Simulation summary

Task: estimate the r²SCAN+rVV10 result for monoclinic RbHBrCl in Cm.
Answer: conduction-band effective mass at 18° from [101] 0.40 m₀, b-axis electron effective mass 0.48 m₀ and conduction-band effective mass at 27° from [10−1] 0.51 m₀

Q: What does r²SCAN+rVV10 give for triclinic C12H21CuN2Si in P-1?
A: The electron effective mass along a direction 5° from [001] is 1.8 m₀, the b-axis electron effective mass is 4.0 m₀ and the electron effective mass perpendicular to the bc plane is 8.9 m₀.

Q: What does r²SCAN give for monoclinic CaMg2F6 in C2/m?
A: The CB effective mass me* at 12° from the a* direction is 0.58 m₀ and the electron mass transverse to that direction is 0.61 m₀.

Task: estimate the r²SCAN+rVV10 result for triclinic AgBrF5 in P-1.
Answer: effective mass of electrons in the [101] direction 0.50 m₀

Task: estimate the r²SCAN result for NaLiCu2F8 in I422.
Answer: me* in the ab plane 7.2 m₀ and me* along c 1.8 m₀

Task: estimate the r²SCAN result for rhombohedral CsTcF6 in R-3m.
Answer: me* in the ab plane 12 m₀ and me* along c 14 m₀

Q: What does r²SCAN+rVV10 give for monoclinic C18H15BrO3 in P2_1?
A: The electron effective mass along a is 3.0 m₀ and the b-axis electron effective mass is 13 m₀.

Task: estimate the r²SCAN result for orthorhombic Sr2MgUS5 in Cmc2_1.
Answer: electron effective mass along a 3.2 m₀ and me* along c 27 m₀

Q: What does r²SCAN+U give for monoclinic NaLiCoO3 in C2/c?
A: The conduction-band effective mass at 14° from [101] is 1.4 m₀, the conduction-band effective mass at 13° from [10−1] is 2.9 m₀ and the b-axis electron effective mass is 14 m₀.

Task: estimate the r²SCAN+rVV10 result for monoclinic PtBrCl3 in Cc.
Answer: conduction-band effective mass at 18° from the normal to the (001) plane 1.8 m₀, electron effective mass me* at 18° from a 5.3 m₀ and b-axis electron effective mass 8.0 m₀

Q: What does r²SCAN+U give for trigonal NiPdV2O8 in P-3m1?
A: The me* in the ab plane is 5.2 m₀ and the me* along c is 9.5 m₀.

Task: estimate the r²SCAN result for monoclinic Na2Mg2O3 in P2_1/c.
Answer: electron effective mass along a direction 13° from [001] 0.38 m₀ and electron mass transverse to that direction 0.40 m₀

Q: What does r²SCAN+rVV10 give for monoclinic RhTeI in C2/m?
A: The b-axis electron effective mass is 0.32 m₀, the conduction-band effective mass at 5° from the normal to the (001) plane is 0.34 m₀ and the electron effective mass me* at 5° from a is 0.62 m₀.

Task: estimate the r²SCAN+rVV10 result for orthorhombic SrSc2Se4 in Cmcm.
Answer: electron effective mass along a 0.32 m₀, b-axis electron effective mass 0.78 m₀ and me* along c 1.3 m₀

Q: What does r²SCAN+rVV10 give for monoclinic Mg2MnTe3 in Cc?
A: The electron effective mass along a direction 18° from [001] is 1.1 m₀, the b-axis electron effective mass is 1.5 m₀ and the CB effective mass me* at 18° from the a* direction is 1.7 m₀.

Q: What does r²SCAN give for monoclinic Sr2AcNpN4 in P2/m?
A: The CB effective mass me* at 3° from the a* direction is 0.41 m₀, the electron effective mass along a direction 3° from [001] is 0.84 m₀ and the b-axis electron effective mass is 1.2 m₀.

Task: estimate the r²SCAN result for orthorhombic AcSbO2Se in Cmcm.
Answer: me* along c 0.34 m₀, electron effective mass along a 0.44 m₀ and b-axis electron effective mass 2.1 m₀

Q: What does r²SCAN+U+rVV10 give for monoclinic CuNiI4 in C2?
A: The b-axis electron effective mass is 3.2 m₀, the electron effective mass along a direction 5° from [001] is 4.5 m₀ and the CB effective mass me* at 5° from the a* direction is 7.9 m₀.

Task: estimate the r²SCAN+rVV10 result for orthorhombic EuInCl3 in Cmcm.
Answer: b-axis electron effective mass 0.43 m₀, electron effective mass along a 0.48 m₀ and me* along c 0.61 m₀

Q: What does r²SCAN give for triclinic BaSiB2Se6 in P1?
A: The conduction-band effective mass at 18° from the normal to the (001) plane is 0.32 m₀, the conduction-band effective mass at 14° from [1−10] is 0.86 m₀ and the conduction-band effective mass at 12° from [110] is 1.6 m₀.

Q: What does r²SCAN give for monoclinic NaLi3Ce2Se6 in C2/m?
A: The b-axis electron effective mass is 20 m₀.

Task: estimate the r²SCAN result for orthorhombic Cu2InVS4 in Ama2.
Answer: me* along c 2.8 m₀, electron effective mass along a 3.7 m₀ and b-axis electron effective mass 7.2 m₀

Task: estimate the r²SCAN result for Zn4Si2O7(OH)2·H2O in Imm2.
Answer: me* along c 0.42 m₀, electron effective mass along a 0.44 m₀ and b-axis electron effective mass 0.44 m₀

Task: estimate the r²SCAN+rVV10 result for trigonal Rb3KW2S8 in P-3m1.
Answer: me* in the ab plane 1.6 m₀ and me* along c 4.7 m₀